First-principles data

RbVO3 (Pbcm), at 300 K
functional: DFT-r2SCAN
ω at 90% κph accumulation: 790 cm^-1